Sr2AlNbO6 (P4/mmm) | SevenNet-l3i5 (machine-learned potential) | volume of the unit cell (10 atoms) 125.0 Å³
InSbTe2 (P4/mmm) | PBEsol | volume of the unit cell (Z = 1) 119.7 Å³
Ba2Ca2Au4As3P (#8) | HSE06 | volume of the unit cell 585.3 Å³ | number of formula units Z 2
Si3GeO8 (#123) | PBE | volume of the unit cell 100.3 Å³ | number of formula units Z 1
cubic CsPbF3 (Pm-3m) | PBEsol | volume of the unit cell 111.0 Å³ | number of formula units Z 1
Mg5S4Se (#119) | LAK | volume of the unit cell 467.4 Å³ | number of formula units Z 2
L12 Pd3Sn | PBEsol | volume of the unit cell (Z = 1) 62.82 Å³ | volume per atom 15.70 Å³
A15 Zr3Au (Pm-3n) | r²SCAN | volume of the unit cell 167.0 Å³ | number of atoms in the cell 8 | volume per atom 20.88 Å³
tungstenite (tungsten disulfide) (#194) | MACE-MPA-0+D3(BJ) (machine-learned potential) | volume of the unit cell (Z = 2) 107.6 Å³
LaIrPt intermetallic (#187) | r²SCAN | volume of the unit cell (Z = 1) 67.65 Å³ | volume per atom 22.55 Å³
lithium palladium antimonide (Li2PdSb) (#216) | r²SCAN | volume of the unit cell 257.4 Å³ | number of formula units Z 4
strontium indium vanadium fluoride (SrInVF6) (#149) | HSE06 | volume of the unit cell (Z = 1) 174.1 Å³
NbSiAs (#129) | r2SCAN+rVV10 | volume of the unit cell (Z = 2) 96.54 Å³
Ge4H8N2S2 (#15) | r2SCAN+rVV10 | volume of the unit cell (64 atoms) 910.3 Å³
Cd5HgS5Se (#8) | PET-OMat-S+D3(BJ) (machine-learned potential) | volume of the unit cell (Z = 2) 621.7 Å³
KNb4O5F (#123) | r²SCAN | volume of the unit cell 145.2 Å³ | number of formula units Z 1